Calculated properties

| Compound | Symmetry | Method | Cell volume (hexagonal axes) [Å³] | Number of atoms in the cell |
|---|---|---|---|---|
| MgCr4Se8 | R3m | DFT (PBE) | 836.4 | 39 |